Computed values

K2MgCr2O8·2H2O [P-1] by r2SCAN -> distance to the convex hull 0.0 meV per atom, cohesive energy 4.40 eV atom⁻¹, mass per unit volume 2.65 g/cm³; vs experiment: density 2.59 g/cm³ (triclinic)
amorphous Hf49Zr35Si16 oxide by r2SCAN (remark: a learned potential made the glass) -> static relative permittivity 18.179